First-principles data

Sn4OF6 (P212121) by r2SCAN → ∂Eg/∂p -232 meV/GPa, computed dE_g/d ln V 3.03 eV, computed derivative of the smallest direct gap with respect to ln V 2.45 eV, incompressibility K 13.1 GPa
C8H8HgN4S2 (Fdd2) by r2SCAN+rVV10 → ∂Eg/∂p -112 meV/GPa, computed dE_g/d ln V 1.73 eV, computed derivative of the smallest direct gap with respect to ln V 1.43 eV, incompressibility K 15.5 GPa
CoInTeO6 (P312) by r2SCAN+U → ∂Eg/∂p 39.0 meV/GPa, computed dE_g/d ln V -7.04 eV, computed derivative of the smallest direct gap with respect to ln V -7.61 eV, incompressibility K 180 GPa
Ca2MnVO6 (P21/m) by r2SCAN+U → ∂Eg/∂p -36.0 meV/GPa, computed dE_g/d ln V 5.80 eV, computed derivative of the smallest direct gap with respect to ln V 5.97 eV, volume scaling exponent of the magnetic moment 0.37, incompressibility K 161 GPa
SrB2S4 (Cc) by r2SCAN → ∂Eg/∂p -42.9 meV/GPa, computed dE_g/d ln V 1.48 eV, computed derivative of the smallest direct gap with respect to ln V 1.93 eV, incompressibility K 34.5 GPa
RbOH·H2O (Cmc21) by r2SCAN → ∂Eg/∂p 213 meV/GPa, computed dE_g/d ln V -5.13 eV, computed derivative of the smallest direct gap with respect to ln V -4.74 eV, incompressibility K 24.1 GPa
SrLaMnFeO6 (Cm) by r2SCAN+U → ∂Eg/∂p 19.0 meV/GPa, computed dE_g/d ln V -3.51 eV, volume scaling exponent of the magnetic moment 0.12, incompressibility K 184 GPa
Sr2MnAsO6 (I4/m) by r2SCAN+U → ∂Eg/∂p -46.0 meV/GPa, computed dE_g/d ln V 7.03 eV, volume scaling exponent of the magnetic moment 0.18, incompressibility K 153 GPa
NaMnO4 (P21/c) by r2SCAN → ∂Eg/∂p -50.8 meV/GPa, computed dE_g/d ln V 1.11 eV, computed derivative of the smallest direct gap with respect to ln V 1.11 eV, incompressibility K 21.8 GPa
CuC2NH2Br (P-1) by r2SCAN+rVV10 → ∂Eg/∂p 5.4 meV/GPa, computed dE_g/d ln V -0.10 eV, computed derivative of the smallest direct gap with respect to ln V -1.06 eV, incompressibility K 18.1 GPa
La2CuScS5 (Cmc21) by r2SCAN → ∂Eg/∂p -9.9 meV/GPa, computed dE_g/d ln V 0.81 eV, computed derivative of the smallest direct gap with respect to ln V 0.97 eV, incompressibility K 81.7 GPa
BiMg2CrO6 (Cmcm) by r2SCAN+U → ∂Eg/∂p -15.1 meV/GPa, computed dE_g/d ln V 1.27 eV, computed derivative of the smallest direct gap with respect to ln V 0.98 eV, volume scaling exponent of the magnetic moment 0.17, incompressibility K 84.0 GPa
Sr2SeS (R-3m) by r2SCAN+rVV10 → ∂Eg/∂p -43.2 meV/GPa, computed dE_g/d ln V 2.17 eV, computed derivative of the smallest direct gap with respect to ln V 1.89 eV, incompressibility K 50.3 GPa
C7H13NO2 (P-1) by r2SCAN+rVV10 → ∂Eg/∂p -3.8 meV/GPa, computed dE_g/d ln V 0.04 eV, computed derivative of the smallest direct gap with respect to ln V 0.02 eV, incompressibility K 10.6 GPa
CuAlCr4S8 (F-43m) by r2SCAN → ∂Eg/∂p -25.7 meV/GPa, computed dE_g/d ln V 2.53 eV, computed derivative of the smallest direct gap with respect to ln V 2.45 eV, volume scaling exponent of the magnetic moment 0.43, incompressibility K 98.4 GPa
C16H6CoN10 (P21/c) by r2SCAN+rVV10 → ∂Eg/∂p 13.9 meV/GPa, computed dE_g/d ln V -0.17 eV, computed derivative of the smallest direct gap with respect to ln V -0.27 eV, volume scaling exponent of the magnetic moment 0.00, incompressibility K 12.0 GPa
La4O4S3 (Amm2) by r2SCAN → ∂Eg/∂p 15.4 meV/GPa, computed dE_g/d ln V -1.30 eV, computed derivative of the smallest direct gap with respect to ln V -1.30 eV, incompressibility K 84.5 GPa
V3MoO6 (R3) by r2SCAN+U → ∂Eg/∂p -14.2 meV/GPa, computed dE_g/d ln V 3.07 eV, computed derivative of the smallest direct gap with respect to ln V 3.05 eV, volume scaling exponent of the magnetic moment 0.39, incompressibility K 216 GPa
sphalerite-type CdSe by r2SCAN+rVV10 → ∂Eg/∂p 40.1 meV/GPa, computed dE_g/d ln V -2.17 eV, computed derivative of the smallest direct gap with respect to ln V -2.17 eV, incompressibility K 54.1 GPa; vs experiment: pressure slope of the gap = 58 meV/GPa (zincblende); CdSe (P63mc): bulk modulus = 55 GPa
Cs3VBr6 (R-3c) by r2SCAN+U+rVV10 → ∂Eg/∂p -45.4 meV/GPa, computed dE_g/d ln V 0.42 eV, computed derivative of the smallest direct gap with respect to ln V 0.34 eV, volume scaling exponent of the magnetic moment 0.03, incompressibility K 9.3 GPa
BaMnF6 (R-3) by r2SCAN+U → ∂Eg/∂p -13.5 meV/GPa, computed dE_g/d ln V 0.33 eV, computed derivative of the smallest direct gap with respect to ln V 0.02 eV, volume scaling exponent of the magnetic moment 0.03, incompressibility K 24.4 GPa
Cs3Ho2Br9 (R-3c) by r2SCAN+rVV10 (remark: 4f levels left out) → ∂Eg/∂p -116 meV/GPa, computed dE_g/d ln V 1.90 eV, computed derivative of the smallest direct gap with respect to ln V 1.90 eV, incompressibility K 16.3 GPa
Ba5Ga4Se10 (Fmm2) by r2SCAN+rVV10 → ∂Eg/∂p -5.1 meV/GPa, computed dE_g/d ln V 0.19 eV, computed derivative of the smallest direct gap with respect to ln V 0.15 eV, incompressibility K 37.0 GPa
Cu2CdSiSe3S (Cm) by r2SCAN → ∂Eg/∂p 56.2 meV/GPa, computed dE_g/d ln V -3.95 eV, computed derivative of the smallest direct gap with respect to ln V -3.95 eV, incompressibility K 70.3 GPa
C7H15ClN2O4 (P1) by r2SCAN+rVV10 → ∂Eg/∂p 61.1 meV/GPa, computed dE_g/d ln V -1.06 eV, computed derivative of the smallest direct gap with respect to ln V -1.26 eV, incompressibility K 17.3 GPa
Cs3Nb2Br9 (P63/mmc) by r2SCAN+rVV10 → ∂Eg/∂p -31.0 meV/GPa, computed dE_g/d ln V 0.50 eV, computed derivative of the smallest direct gap with respect to ln V 0.42 eV, volume scaling exponent of the magnetic moment 0.13, incompressibility K 16.2 GPa
Sr3AlN3 (P63/m) by r2SCAN → ∂Eg/∂p 18.7 meV/GPa, computed dE_g/d ln V -1.16 eV, computed derivative of the smallest direct gap with respect to ln V -1.16 eV, incompressibility K 61.8 GPa
C6H13NO4 (P2/c) by r2SCAN+rVV10 → ∂Eg/∂p 17.8 meV/GPa, computed dE_g/d ln V -0.30 eV, computed derivative of the smallest direct gap with respect to ln V -0.41 eV, incompressibility K 16.6 GPa
CsHoZnSe3 (Cmcm) by r2SCAN+rVV10 (remark: 4f levels left out) → ∂Eg/∂p -71.5 meV/GPa, computed dE_g/d ln V 2.03 eV, computed derivative of the smallest direct gap with respect to ln V 0.27 eV, incompressibility K 28.4 GPa
ErMoB4 (Pbam) by r2SCAN (remark: 4f levels left out) → ∂Eg/∂p -4.8 meV/GPa, computed dE_g/d ln V 1.09 eV, computed derivative of the smallest direct gap with respect to ln V 0.76 eV, incompressibility K 227 GPa
MgBeSi2As4 (I-4) by r2SCAN → ∂Eg/∂p -25.8 meV/GPa, computed dE_g/d ln V 1.89 eV, computed derivative of the smallest direct gap with respect to ln V 1.89 eV, incompressibility K 73.4 GPa
CaMn2P2 (I4/mmm) by r2SCAN → ∂Eg/∂p -47.5 meV/GPa, computed dE_g/d ln V 2.44 eV, volume scaling exponent of the magnetic moment 0.52, incompressibility K 51.3 GPa